Calculations on CaZnP [C2/m, monoclinic] with r2SCAN meta-GGA yield a phonon-induced slope of Eg(T) at 300 K without thermal expansion of -0.38 meV/K, a constant-volume zero-point band-gap renormalisation of -86 meV and an electron-phonon renormalization of the band gap at 300 K (fixed lattice) of -159 meV.
With r2SCAN meta-GGA, we obtain for perovskite YGaO3 [Pnma] a temperature derivative of the energy gap at 300 K of -0.97 meV/K, an energy gap shift due to zero-point motion of -569 meV, a band gap renormalization at 300 K of -718 meV, a thermal shift of the energy gap on going from 0 to 300 K of -149 meV and a Tr(ε∞)/3 of 4.20.